Compound & Symmetry & Functional & Result \\
\hline
orthorhombic P1 Sb1 Si1 Zn1 & I2$_1$2$_1$2$_1$, #24 & DFT (r2SCAN) & unit-cell volume (16 atoms) 366.6 Å³ \\
triclinic Pd1 Pt1 Te10 & P$\bar{1}$, #2 & BEEF-vdW & unit-cell volume (12 atoms) 365.8 Å³; volume per atom 30.48 Å³ \\
Mo2P & Pnma & DFT (r2SCAN) & unit-cell volume (Z = 4) 175.9 Å³ \\
monoclinic Ga3 In1 S2 Te2 & Cm, #8 & HSE06+D3 & unit-cell volume 436.9 Å³; number of formula units Z 2 \\
cubic strontium hafnate & - & vdW-DF & unit-cell volume (Z = 1) 73.22 Å³ \\
tetragonal Co3 Mo1 Pt3 Ti1 & P$\bar{4}$m2, #115 & DFT (PBEsol) & unit-cell volume (Z = 1) 105.9 Å³; volume per atom 13.24 Å³ \\
tetragonal Cl5 Pt1 Rb2 & P4/mmm, #123 & HSEsol & unit-cell volume (8 atoms) 240.2 Å³ \\
tetragonal Ba4 Bi2 Ca1 O2 & P4/mmm, #123 & DFT (r2SCAN) & unit-cell volume 294.3 Å³; number of formula units Z 1 \\
Y3InGa2N6 & Cm & DFT (r2SCAN) & unit-cell volume (24 atoms) 305.6 Å³ \\
tetragonal B2 Fe1 Ru5 Zr2 & P4/mbm, #127 & DFT (r2SCAN) & unit-cell volume (Z = 2) 264.2 Å³; volume per atom 13.21 Å³ \\
orthorhombic Hg3 Pb2 Se1 Te4 & Immm, #71 & PET-OMat-S (machine-learned potential) & unit-cell volume (20 atoms) 616.3 Å³; volume per atom 30.82 Å³ \\
trigonal S2 Se1 Sn3 & P$\bar{3}$m1, #164 & DFT (PBEsol) & unit-cell volume 146.6 Å³; number of atoms in the cell 6 \\
B37N35 & P3m1 & DFT (r2SCAN) & unit-cell volume 677.5 Å³; number of formula units Z 1 \\
orthorhombic Bi1 P1 Se4 & Cmcm, #63 & PBE+D3 & unit-cell volume (Z = 4) 709.9 Å³; volume per atom 29.58 Å³ \\
trigonal Bi2 P2 Sc1 Ti3 & P3m1, #156 & DFT-LDA & unit-cell volume 148.3 Å³; number of atoms in the cell 8 \\
rhombohedral cesium lithium molybdate & R3, #146 & r2SCAN+rVV10 & unit-cell volume (hexagonal axes, 21 atoms) 414.5 Å³ \\
tetragonal Cd1 O2 Zn1 & P$\bar{4}$m2, #115 & r2SCAN+D3(BJ)-ATM & unit-cell volume 55.04 Å³; number of formula units Z 1 \\
NaCl-type cadmium telluride & - & DFT (PBEsol) & unit-cell volume (Z = 4) 216.5 Å³ \\
rhombohedral In1 Li4 S8 Y3 & R$\bar{3}$m, #166 & DFT (r2SCAN) & unit-cell volume (hexagonal axes) 961.4 Å³; number of formula units Z 3 \\
tetragonal Co4 Cu2 Pd1 Pt1 & P4/mmm, #123 & MACE-MPA-0 (machine-learned potential) & unit-cell volume (Z = 1) 99.40 Å³; volume per atom 12.42 Å³ \\
YbNbO4 & C2/c & DFT (r2SCAN) & unit-cell volume 285.6 Å³; number of formula units Z 4; volume per atom 11.90 Å³ \\
orthorhombic Co5 Fe2 Ge1 & Pbam, #55 & DFT (r2SCAN) & unit-cell volume 182.1 Å³; number of atoms in the cell 16; volume per atom 11.38 Å³ \\
hafnon (hafnium silicate) & - & DFT (r2SCAN) & unit-cell volume (24 atoms) 258.6 Å³ \\
hexagonal As2 Cd1 Cs2 Zn1 & P$\bar{6}$m2, #187 & HSEsol & unit-cell volume 192.1 Å³; number of formula units Z 1; volume per atom 32.01 Å³ \\